Computed values

compound	space group	system	theory	remark	result
Ir₂Al₂CaSr₃SbAsO₆	No. 99	-	Eliashberg theory (on r²SCAN's linear response, with PBEsol's spin-orbit correction)	-	Sommerfeld constant from r2SCAN with any spin-orbit coupling correction included 19.47 mJ/(mol K²); anisotropic Eliashberg Tc (r2SCAN, with any spin-orbit correction) 7.1 K; electron-phonon coupling strength 1.29; Tc (isotropic Migdal–Eliashberg) 7.0 K; superconducting gap variation across the Fermi surface (r2SCAN, SOC-corrected where applicable) 39 %; clean-limit London penetration depth (r2SCAN, with any spin-orbit correction) 146 nm
AgThLiAs₂	No. 156	-	DFT-r2SCAN	-	high-frequency dielectric constant ε∞ (r2SCAN) 12.75
Al₂MoTi₃	No. 164	-0.75% [0001] uniaxial strain	DFT-r2SCAN	-	volume per atom 15.9 A^3/atom
La2Au5Zn5	Pmmm	-	DFT-r2SCAN	-	unscreened free-carrier plasma energy ħω_p 4.82 eV; minimum unscreened ħω_p over polarizations 4.29 eV; lowest plasmon energy 10.45 eV; plasmonic quality factor −ε1/ε2 at 633 nm 0.72; αs (opaque sample) 32 %; fraction of daylight transmitted by a 10-nm-thick film 34 %
PbS₂	No. 205	(110) surface, 9.7 Å thick layer	HSE12	-	calculated band gap 2.22 eV
W₂LaGe₂C	No. 123	-	DFT-r2SCAN	-	mean Bader charge on lanthanum atoms 1.55 e; mean Bader charge on tungsten atoms 0.78 e; mean Bader charge on germanium atoms -0.73 e; mean Bader charge on carbon atoms -1.64 e
interface between Ru₃Mo and HfO₂	-	-	r²SCAN with HSE06 band edges	a learned potential made the glass; doubtful	p-type SBH 3.677 eV
Sr₃As₄	No. 43	-	r²SCAN+rVV10 shifted to the HSE06 gap	-	calculated optical absorption onset relative to Eg 0.29 eV; direct absorption edge (α = 10 μm⁻¹) 1.67 eV; direct-transition absorption coefficient α(589 nm) 24 per μm; ideal solar cell efficiency for a 0.5 μm thick absorber with direct absorption only 24.6 %